Compound, Symmetry, Case, Method, Transition level above valence band (+1/0) [eV], Transition level below conduction band (+1/0) [eV]
Na14Cd2O9, P-3, "F on O's site, site 1a at 0 0 0", HSE06, 2.79, 0.09